{"formula": "PbTl", "sg": "P6₃/mmc, #194", "xc": "DFT (r2SCAN)", "cell volume [Å³]": 122.4, "number of atoms in the cell": 4}
{"formula": "GaC", "sg": "C2", "xc": "r2SCAN+rVV10", "cell volume (Z = 48) [Å³]": 1343, "volume per atom [Å³]": 13.99}
{"formula": "Hf2NbAu", "sg": "P4/mmm", "xc": "DFT (PBEsol)", "cell volume [Å³]": 75.91, "number of formula units Z": 1}
{"formula": "AlCo", "sg": "P3̄m1, #164", "xc": "MACE-MPA-0 (machine-learned potential)", "cell volume (4 atoms) [Å³]": 51.35}
{"formula": "Zr6AgIn", "sg": "Pm-3", "xc": "DFT (r2SCAN)", "cell volume [Å³]": 174.5, "number of formula units Z": 1}
{"formula": "CaB2C6", "sg": "Cmmm", "xc": "r2SCAN+rVV10", "cell volume [Å³]": 205.4, "number of formula units Z": 2}
{"formula": "CN₂Zn", "sg": "I4̄m2, #119", "xc": "r2SCAN+D4", "cell volume [Å³]": 102.6, "number of atoms in the cell": 8}
{"formula": "B₂Bi₃In₂P", "sg": "Pmm2, #25", "xc": "DFT (PBEsol)", "cell volume [Å³]": 205.7, "number of atoms in the cell": 8, "volume per atom [Å³]": 25.71}
{"formula": "Ag₂SeTe₃Y₂", "sg": "P3̄m1, #164", "xc": "MACE-MPA-0 (machine-learned potential)", "cell volume (16 atoms) [Å³]": 449.8, "volume per atom [Å³]": 28.11}
{"formula": "AgInS₅Zn₃", "sg": "P1, #1", "xc": "DFT (r2SCAN)", "cell volume (Z = 2) [Å³]": 428.8}
{"formula": "MgPbS₂", "sg": "R3̄m, #166", "xc": "hybrid DFT (HSE06)", "cell volume (hexagonal axes, Z = 3) [Å³]": 263.4, "volume per atom [Å³]": 21.95}
{"formula": "CdMgSSe", "sg": "P1, #1", "xc": "SCAN+rVV10", "cell volume (8 atoms) [Å³]": 196.4}
{"formula": "Ca₂FeH₆", "sg": "Fm3̄m, #225", "xc": "DFT (LDA)", "cell volume [Å³]": 321.6, "number of formula units Z": 4}
{"formula": "Cu2S", "sg": "F-43m", "xc": "PET-MAD-S 1.6 (machine-learned potential)", "cell volume [Å³]": 173.0, "number of formula units Z": 4, "volume per atom [Å³]": 14.41}
{"formula": "AlGa₂Ti", "sg": "I4̄m2, #119", "xc": "SCAN+rVV10", "cell volume (Z = 2) [Å³]": 122.2}
{"formula": "In₃Na", "sg": "Pm3̄m, #221", "xc": "DFT (PBE)", "cell volume (4 atoms) [Å³]": 105.9}
{"formula": "CN₂Ru₂Ti", "sg": "P3̄m1, #164", "xc": "hybrid DFT (HSE06)", "cell volume [Å³]": 59.80, "number of atoms in the cell": 6, "volume per atom [Å³]": 9.966}
{"formula": "Ag₂S₄SnZn", "sg": "I4̄2m, #121", "xc": "PET-OMAD-S (machine-learned potential)", "cell volume [Å³]": 356.0, "number of formula units Z": 2}
{"formula": "rutile SnO2", "sg": "P42/mnm", "xc": "DFT (PBEsol)", "cell volume [Å³]": 73.14, "number of atoms in the cell": 6}
{"formula": "GeSi₃TiZr", "sg": "C2, #5", "xc": "DFT (PBEsol)", "cell volume [Å³]": 185.5, "number of atoms in the cell": 12}
{"formula": "Mg₂S₃SeZn₂", "sg": "Pm, #6", "xc": "DFT (PBE)", "cell volume [Å³]": 179.7, "number of atoms in the cell": 8}
{"formula": "MgSeTe₄Zn₄", "sg": "R3m, #160", "xc": "DFT (PBEsol)", "cell volume (hexagonal axes) [Å³]": 832.9, "number of formula units Z": 3}
{"formula": "Li2TaVO6", "sg": "R3", "xc": "DFT (r2SCAN)", "cell volume (hexagonal axes) [Å³]": 298.2, "number of atoms in the cell": 30, "volume per atom [Å³]": 9.940}
{"formula": "Ag₅Cd₄", "sg": "I4/mmm, #139", "xc": "DFT (PBEsol)", "cell volume (18 atoms) [Å³]": 325.4, "volume per atom [Å³]": 18.08}
{"formula": "I₃KSr", "sg": "Cmcm, #63", "xc": "MS-B86bl", "cell volume (Z = 4) [Å³]": 977.3}
{"formula": "F₃N₃Pb₂Zr₂", "sg": "Pmmm, #47", "xc": "DFT (PBE)", "cell volume [Å³]": 154.2, "number of atoms in the cell": 10}
{"formula": "AlInS₂Te₂Zn", "sg": "C2, #5", "xc": "WC", "cell volume (14 atoms) [Å³]": 373.6, "volume per atom [Å³]": 26.68}
{"formula": "HgPb₂Se₆Sn₃", "sg": "C2/m, #12", "xc": "DFT (PBEsol)", "cell volume [Å³]": 637.8, "number of formula units Z": 2}
{"formula": "LaNi", "sg": "Cmcm, #63", "xc": "MACE-MPA-0 (machine-learned potential)", "cell volume (Z = 4) [Å³]": 184.9}
{"formula": "OSe₃Te", "sg": "P1, #1", "xc": "r2SCAN+D4", "cell volume [Å³]": 261.3, "number of atoms in the cell": 10, "volume per atom [Å³]": 26.13}
{"formula": "AgF₆InRb", "sg": "C2, #5", "xc": "DFT (PBEsol)", "cell volume [Å³]": 345.8, "number of formula units Z": 2}
{"formula": "InS", "sg": "Pnnm, #58", "xc": "r2SCAN+D4", "cell volume (Z = 4) [Å³]": 192.5}